Calculated properties

## Ni5P3Sr (space group #63)
r²SCAN results
enthalpy of formation: -0.76 eV per atom

## ZnCrO4 (space group Cmcm)
PBE results
enthalpy of formation: -1.66 eV per atom

## Hf3Ge2 (space group P4/mbm)
PBE results
enthalpy of formation: -0.69 eV per atom

## MgO6SnTe (space group #149)
PBE results
enthalpy of formation: -1.52 eV per atom

## BaRaS2 (space group #166)
HSE06 results
enthalpy of formation: -2.22 eV per atom

## BaO6OsRb2 (space group #148)
r²SCAN results
enthalpy of formation: -1.79 eV per atom

## Cu3Mg5Sc (space group #21)
r²SCAN results
enthalpy of formation: -0.10 eV per atom

## F5Fe3HO (space group #1)
r2SCAN+U results
enthalpy of formation: -2.17 eV per atom

## Hf2La3N6 (space group #139)
PBEsol results
enthalpy of formation: -1.46 eV per atom

## O5SeU (space group #11)
HSE06+D3 results
enthalpy of formation: -2.18 eV per atom
lab value: formation enthalpy = -1522 kJ/mol, or -2.2535 eV/atom (298.15 K)

## BaNp2O6Sr (space group #65)
r²SCAN results
enthalpy of formation: -3.38 eV per atom

## B2Co2La (space group #139)
optB88-vdW results
enthalpy of formation: -0.52 eV per atom

## Li6O5 (space group #157)
r²SCAN results
enthalpy of formation: -1.60 eV per atom

## HgSO4 (space group Pmn21)
HSE06 results
enthalpy of formation: -1.07 eV per atom
lab value: formation enthalpy = -707.5 kJ/mol (298 K)

## KMoO4Rb (space group #12)
r²SCAN results
enthalpy of formation: -2.27 eV per atom

## B3HLiNb (space group #8), spin-unpolarized
r²SCAN results
enthalpy of formation: -0.44 eV per atom